Simulation summary

AgAlO2 (Pna21), C on O's site, site 4a at 0.12 0.17 0.44 | DD-RSH-CAM | transition level above valence band (+2/+1) 0.36 eV | transition level below conduction band (+2/+1) 3.54 eV | transition level above valence band (+1/0) 2.11 eV | transition level below conduction band (+1/0) 1.79 eV | transition level above valence band (0/-1) 2.86 eV | transition level below conduction band (0/-1) 1.03 eV
clinobarylite (BaBe2Si2O7), Be-site vacancy | hybrid DFT (HSE06) (remark: further charges may be stable) | transition level above valence band (+3/+2) 0.09 eV | transition level below conduction band (+3/+2) 7.55 eV | transition level above valence band (+2/0) 1.09 eV | transition level below conduction band (+2/0) 6.55 eV | transition level above valence band (0/-2) 2.21 eV | transition level below conduction band (0/-2) 5.43 eV
Sr2GaNbO6 (No. 87), Ga-on-Sr antisite defect | hybrid DFT (HSE06) | transition level above valence band (+1/-1) 3.04 eV | transition level below conduction band (+1/-1) 1.91 eV
Sb2Te2S (No. 166), interstitial S | r2SCAN+rVV10 with HSE06 band edges | transition level above valence band (+2/0) 0.03 eV | transition level below conduction band (+2/0) 0.43 eV
ordered Cd0.5Zn0.5SiP2 (No. 82), Li-for-Zn substitution | r2SCAN with HSE06 band edges | transition level above valence band (0/-1) 0.04 eV | transition level below conduction band (0/-1) 2.09 eV
ZnWO3F2 (No. 63), Tm-for-Zn substitution | r2SCAN with HSE06 band edges (remark: further charges may be stable; 4f levels left out) | transition level above valence band (+1/0) 4.39 eV | transition level below conduction band (+1/0) 0.65 eV
CuHgSeBr (Pmma), Se vacancy | hybrid DFT (HSE06) (remark: further charges may be stable) | transition level above valence band (0/-2) 1.77 eV | transition level below conduction band (0/-2) 0.05 eV
tetragonal BaTiO3, interstitial Na | hybrid DFT (HSE06) (remark: By its imaginary polar vibration the perfect crystal would distort at 0 K, and these numbers are for the undistorted form) | transition level above valence band (+1/0) 3.35 eV | transition level below conduction band (+1/0) 0.00 eV
MgInAlTe4 (No. 82), Sn-for-In substitution | hybrid DFT (HSE06) | transition level above valence band (+1/0) 1.30 eV | transition level below conduction band (+1/0) 0.88 eV | transition level above valence band (0/-1) 1.51 eV | transition level below conduction band (0/-1) 0.68 eV
LiGaSi2O6 (No. 15), Ga-on-Si antisite defect | hybrid DFT (HSE06) (remark: The perfect crystal gains by a distortion that a defect or a carrier set off in another calculation, so it is probably unstable at 0 K, and these numbers are for the undistorted form) | transition level above valence band (0/-1) 1.35 eV | transition level below conduction band (0/-1) 5.17 eV
Cd2ZnSe3 (No. 44), Se-on-Zn antisite defect | DD-RSH-CAM | transition level above valence band (+2/+1) 0.50 eV | transition level below conduction band (+2/+1) 1.73 eV | transition level above valence band (+1/0) 0.80 eV | transition level below conduction band (+1/0) 1.43 eV | transition level above valence band (0/-1) 2.01 eV | transition level below conduction band (0/-1) 0.22 eV
baddeleyite (ZrO2), Cl-F pair (Cl_O–F_O) | hybrid DFT (HSE06) | transition level above valence band (0/-2) 5.15 eV | transition level below conduction band (0/-2) 0.05 eV
O-Ta glass (28.6 at.% Ta, balance O), W-for-Ta substitution, ⟨…⟩ over sites | DFT (r2SCAN) (remark: the same calculation in HSE06 failed its lab check; a learned potential made the glass) | transition level above valence band (+1/0) 3.03 eV | transition level above valence band (0/-1) 3.54 eV | transition level above valence band (-1/-2) 3.77 eV
Ba2HfSe2S2 (No. 139), La-for-Ba substitution | hybrid DFT (HSE06) | transition level above valence band (+1/0) 1.41 eV | transition level below conduction band (+1/0) 0.00 eV
wurtzite ZnS, Cu-for-Zn substitution | r2SCAN with HSE06 band edges (remark: further charges may be stable) | transition level above valence band (0/-1) 1.50 eV | transition level below conduction band (0/-1) 1.94 eV [experiment: ZnS (phase not stated): defect level above the valence band = 1.2 eV (for Cu, acceptor, approximate); ZnS (zinc blende, F-43m): defect level above the valence band = 1.2 eV (for Cu, acceptor)]
ordered Mg0.75Cd0.125Zn0.125O (No. 123), Mg-site vacancy, Wyckoff position 1a (0, 0, 0) | r2SCAN with HSE06 band edges | transition level above valence band (0/-1) 0.04 eV | transition level below conduction band (0/-1) 2.92 eV | transition level above valence band (-1/-2) 0.17 eV | transition level below conduction band (-1/-2) 2.79 eV
amorphous Si3N4, S on N's site, mean over sites | DFT (r2SCAN) (remark: the same calculation in HSE06 failed its lab check in oxides; a learned potential made the glass) | transition level above valence band (+2/+1) -0.34 eV | transition level above valence band (+1/0) 1.85 eV | transition level above valence band (0/-1) 2.34 eV | transition level above valence band (+1/-1) 2.09 eV
C3H4BN2Cl3 (No. 2), Cl-site vacancy, Wyckoff position 2i (0.26, 0.25, 0.94) | DD-RSH-CAM | transition level above valence band (+1/-1) 3.89 eV | transition level below conduction band (+1/-1) 3.74 eV
BiCuW2O8 (No. 2), F-for-O substitution, Wyckoff position 2i (0.5, 0.73, 0.92) | hybrid DFT (HSE06) (remark: further charges may be stable) | transition level above valence band (+1/0) 1.42 eV | transition level below conduction band (+1/0) 0.93 eV
Sm(SeO3)Cl (Pnma), interstitial O | r2SCAN with HSE06 band edges (remark: further charges may be stable; 4f levels left out) | transition level above valence band (0/-1) 2.97 eV | transition level below conduction band (0/-1) 3.07 eV
Ga2Te3 (Cc), interstitial H | hybrid DFT (HSE06) | transition level above valence band (+1/-1) 0.79 eV | transition level below conduction band (+1/-1) 0.55 eV
In7GeIrO8 (No. 216), Ir-site vacancy | r2SCAN with HSE06 band edges | transition level above valence band (+2/+1) 0.11 eV | transition level below conduction band (+2/+1) 1.27 eV | transition level above valence band (+1/0) 1.38 eV | transition level below conduction band (+1/0) 0.01 eV
Cd4OS3 (No. 31), Cd-site vacancy, Wyck. 4b, frac. coords. 0.23 0.68 0.0 | r2SCAN with HSE06 band edges | transition level above valence band (+4/+3) 0.26 eV | transition level below conduction band (+4/+3) 1.51 eV | transition level above valence band (+3/+2) 0.50 eV | transition level below conduction band (+3/+2) 1.27 eV | transition level above valence band (+2/0) 0.99 eV | transition level below conduction band (+2/0) 0.78 eV
sulvanite-type Cu3TaS4 (No. 215), S-site vacancy | r2SCAN with HSE06 band edges (remark: further charges may be stable) | transition level above valence band (+1/0) 1.08 eV | transition level below conduction band (+1/0) 1.84 eV | transition level above valence band (0/-1) 2.39 eV | transition level below conduction band (0/-1) 0.53 eV
BaNbSbO6 (P-31c), Sb vacancy | r2SCAN with HSE06 band edges | transition level above valence band (0/-1) 2.23 eV | transition level below conduction band (0/-1) 1.98 eV | transition level above valence band (-1/-2) 2.68 eV | transition level below conduction band (-1/-2) 1.53 eV | transition level above valence band (-2/-3) 3.21 eV | transition level below conduction band (-2/-3) 1.00 eV
coesite (SiO2), Al-for-Si substitution, crystallographic site 8f, atomic coordinates (0.22, 0.41, 0.46) | r2SCAN with HSE06 band edges (remark: further charges may be stable) | transition level above valence band (0/-1) 2.34 eV | transition level below conduction band (0/-1) 5.37 eV
Ca2Ge7O16 (P-4b2), La on Ca's site | hybrid DFT (HSE06) | transition level above valence band (+1/0) 5.04 eV | transition level below conduction band (+1/0) 0.06 eV | transition level above valence band (0/-1) 5.07 eV | transition level below conduction band (0/-1) 0.03 eV
Sr2MgUO6 (P21/c), O vacancy, site 4e at 0.18 0.21 0.46 | r2SCAN with HSE06 band edges (remark: further charges may be stable) | transition level above valence band (+2/+1) 2.42 eV | transition level below conduction band (+2/+1) 1.62 eV
zinc-blende InP (F-43m), Se on P's site next to a vacancy of P | DFT (r2SCAN) (remark: at or just beyond a band edge in HSE06) | transition level above valence band (+4/+2) -0.40 eV
CaIn2O4 (No. 227), Li-for-Ca substitution | hybrid DFT (HSE06) (remark: further charges may be stable) | transition level above valence band (+1/0) 0.47 eV | transition level below conduction band (+1/0) 3.09 eV | transition level above valence band (0/-1) 0.77 eV | transition level below conduction band (0/-1) 2.79 eV
Cd2SeS (P3m1), interstitial Se | r2SCAN+rVV10 with HSE06 band edges | transition level above valence band (+2/+1) 0.13 eV | transition level below conduction band (+2/+1) 1.60 eV | transition level above valence band (+1/0) 0.47 eV | transition level below conduction band (+1/0) 1.27 eV
wurtzite GaN (P63mc), Fe on Ga's site next to a vacancy of N | DFT (r2SCAN) | transition level above valence band (+3/+2) -0.42 eV | transition level above valence band (+2/+1) 0.13 eV | transition level above valence band (+1/0) 1.17 eV | transition level above valence band (0/-1) 1.69 eV